Simulation summary

Within DFT-r2SCAN, Cu9Al4 alloyed with Au at 7 of 36 Cu positions and Zn at 6 of 16 Al positions is found to have a relative volume of formation of -2.60 %, an energy of formation ΔE_f of -0.1980 eV/atom and an energy above the convex hull of competing phases of 0.0098 eV/atom.